Crystal  Theory  Remark  Electron barrier [eV]  Hole barrier [eV]  experiment
monolayer α-In2Se3 (tetrahedral In down) on Al(111)  r²SCAN+rVV10 with HSE06 band edges  this method failed a lab check: a barrier's change between two contacts, against spectra  0.211  1.326  -
Fm-3m Al(111) on F-43m GaSb(111)B, fit 4  r²SCAN+rVV10 with HSE06 band edges  this method failed a lab check: a barrier's change between two metals on one substrate  0.714  -0.0992  Al on GaSb: Schottky barrier for electrons 0.6 eV (300 K, n-type, highest reported value)
P6322 Ni3N(10-11) on R-3m LaCuO2(11-20)  r²SCAN+rVV10 with HSE06 band edges  this method failed a lab check: a barrier's change between two metals on one substrate  1.75  2.07  -
GdSi2/Si(110) contact, with Cl segregated at the interface  r²SCAN with HSE06 band edges  this method failed its lab check; 4f levels left out  0.74  0.38  -
tetragonal Sr2Nb5O9(001) on a tetragonal AlGaAs2(100) [zincblende (110)] substrate  r²SCAN+rVV10 with HSE06 band edges  this method failed a lab check: a barrier's change between two metals on one substrate  0.374  1.38  -
fcc Cu(111) on a trigonal MgBr2(0001) substrate  r²SCAN+rVV10 with HSE06 band edges  this method failed a lab check: a barrier's change between two metals on one substrate  1.69  3.76  -
Sn/c-BN(110) contact  r²SCAN with HSE06 band edges  this method failed its lab check  2.54  3.24  -
hexagonal WC(10-10) on an InSe(0001) (P63/mmc) substrate  r²SCAN+rVV10 with HSE06 band edges  this method failed a lab check: a barrier's change between two metals on one substrate  0.712  0.410  -
bcc Ta(110) on an orthorhombic Ag2SiO3(010) substrate  r²SCAN+rVV10 with HSE06 band edges  this method failed a lab check: a barrier's change between two metals on one substrate  -0.09  2.11  -
ScNiSi/BP(001) contact  r²SCAN with HSE06 band edges  this method failed its lab check  1.19  0.76  -
ScCo/BAs(001) contact  r²SCAN with HSE06 band edges  this method failed its lab check  1.04  0.72  -
hexagonal NiSb(10-11) on a cubic NaCl(100) substrate, lattice match 2  r²SCAN+rVV10 with HSE06 band edges  this method failed a lab check: a barrier's change between two metals on one substrate  2.25  4.44  -